DFT results

According to r2SCANh, KCu3O4 [P4/mmm] has a cell volume of 115.1 Å³ and a number of formula units Z of 1.

At the r2SCAN level, Y4CoCu3 [Pmm2] shows a cell volume (Z = 1) of 169.7 Å³.

According to LDA, PdPt2TeS5 [Cm] has a cell volume of 327.8 Å³ and a number of atoms in the cell of 18.

At the r2SCAN level, Ga4AlAs5 [I-4m2] shows a cell volume (20 atoms) of 455.6 Å³.

According to PBEsol, GaAlNBi [Pmm2] has a cell volume of 77.64 Å³, a number of formula units Z of 1 and a volume per atom of 19.41 Å³.

According to PET-OMAD-S (machine-learned potential), Pt3Al [I4/mmm] has a cell volume (Z = 2) of 117.4 Å³.

According to rSCAN, Cd2HgF6 [P-3m1] has a cell volume (9 atoms) of 121.2 Å³ and a volume per atom of 13.47 Å³.

According to r2SCAN+rVV10, AuBi2Se [R-3m] has a cell volume (hexagonal axes, 12 atoms) of 313.2 Å³.